Simulation summary

Al8Cu46Zr46 glass / DFT (r2SCAN) (remark: a learned potential made the glass) / DOS(EF) 0.77 per eV per atom / unrenormalised electronic heat capacity coefficient 2.2 ×10⁻⁴ k_B/K per atom
KLiTe in P4/nmm / r2SCAN+rVV10 / S_vib(50 K) 17.1 J/(mol K) / S_vib(100 K) 44.4 J/(mol K) / S_vib(200 K) 85.2 J/(mol K) / S_vib(298 K) 112.2 J/(mol K) / S_vib(600 K) 162.9 J/(mol K) / S_vib(1000 K) 200.7 J/(mol K)
Sc3FeC4 in Immm / DFT (r2SCAN) / energy above the hull (EAH) 0.0 meV/atom / cohesive energy per atom 6.40 eV per atom / Fermi-level density of states 0.25 per eV per atom / bare Sommerfeld coefficient 4.72 mJ/(mol K²) / mass density 4.42 g/cm^3 [observed: Sommerfeld coefficient 16.96 mJ/(mol K²) (from linear C/T vs T^2 fit between 7 and 14 K, specific heat)]
Ca3MgZn in Cmcm / DFT (r2SCAN) / energy above the hull (EAH) 51 meV/atom / cohesive energy per atom 1.98 eV per atom / Fermi-level density of states 0.80 per eV per atom / bare Sommerfeld coefficient 9.45 mJ/(mol K²) / mass density 2.27 g/cm^3